{"formula": "MgTaRh2", "sg": "Fm-3m", "xc": "LDA", "density of states within about 0.2 eV of the Fermi level [states/eV per atom]": 0.775, "mean Fermi velocity [10⁵ m/s]": 3.063}
{"formula": "TaMoW8", "sg": "P-1", "xc": "LDA", "density of states within about 0.2 eV of the Fermi level [states/eV per atom]": 0.414}
{"formula": "V3MoCo3Al", "sg": "P-6m2", "xc": "vdW-DF-C09", "density of states within about 0.2 eV of the Fermi level [states/eV per atom]": 1.094}
{"formula": "In3Ge2Bi2", "sg": "C2/m", "xc": "OFR2", "density of states within about 0.2 eV of the Fermi level [states/eV per atom]": 0.375}
{"formula": "infinite-layer nickelate GdNiO2", "case": "at 4 GPa", "xc": "r²SCAN", "density of states within about 0.2 eV of the Fermi level [states/eV per atom]": 0.120, "spin polarisation near the Fermi level [%]": 70.33, "largest spin moment on one atom [μB]": 6.761}
{"formula": "Nb2Se", "sg": "P4/nmm", "case": "+1% biaxial strain in the (001) plane", "xc": "rev-vdW-DF2", "density of states within about 0.2 eV of the Fermi level [states/eV per atom]": 0.626}
{"formula": "Mo2Ru4CuAl", "sg": "R-3m", "xc": "HSE06", "density of states within about 0.2 eV of the Fermi level [states/eV per atom]": 0.105}
{"formula": "Zr5Ru3", "sg": "P4/mmm", "case": "-0.75% uniaxial strain along [110]", "xc": "PBEsol", "density of states within about 0.2 eV of the Fermi level [states/eV per atom]": 0.705, "energy relative to the unstrained cell [meV/atom]": 0.508, "uniaxial stress, positive in tension [GPa]": -1.179}
{"formula": "KNp2S6", "sg": "Immm", "xc": "LDA", "density of states within about 0.2 eV of the Fermi level [states/eV per atom]": 1.534, "spin polarisation near the Fermi level [%]": 99.88, "largest spin moment on one atom [μB]": 3.145}
{"formula": "Nb3Mo2Ru", "case": "film, in (010) orientation,, about 14 Å thick ({110} on the underlying cubic axes)", "xc": "MVS", "remark": "doubtful", "density of states within about 0.2 eV of the Fermi level [states/eV per atom]": 0.656}
{"formula": "YCu4Al2", "sg": "I4/mmm", "xc": "rSCAN", "density of states within about 0.2 eV of the Fermi level [states/eV per atom]": 0.359}
{"formula": "NaTiS2 (sodium titanium disulfide)", "case": "film, in (11-20) orientation,, about 10 Å thick, with Ag for the outermost Na", "xc": "HSE06", "density of states within about 0.2 eV of the Fermi level [states/eV per atom]": 0.262}